First-principles data

- strontium oxide (space group P6$_3$/mmc): r2SCAN+SOC energy difference ΔE vs. the rock salt (B1) structure 86.27 meV atom⁻¹